Compound; Symmetry; Method; Result
F4InO16S4Tl3; P-1; r2SCAN+rVV10; "electron DOS mass 0.82 m₀; hole DOS mass 5.55 m₀; smallest splitting between the lowest and next conduction bands near the conduction band minimum 0.66 eV; m*_e along the lightest axis 0.72 m₀; m*_e along the heaviest axis 1.06 m₀; energy separation between the CBM and the opposite-spin conduction band edge 0.00 eV"
Bi2C2K2O13Rb2Si2; C2; r2SCAN, without spin-orbit coupling, at 300 K; "electron DOS mass 0.98 m₀; hole DOS mass 3.92 m₀"
ordered Mg0.75Zn0.25S; P-43m; r2SCAN meta-GGA; "electron DOS mass 0.27 m₀; hole DOS mass 4.55 m₀; smallest splitting between the lowest and next conduction bands near the conduction band minimum 0.52 eV; m*_e along the lightest axis 0.27 m₀; m*_e along the heaviest axis 0.27 m₀; energy separation between the CBM and the opposite-spin conduction band edge 0.00 eV"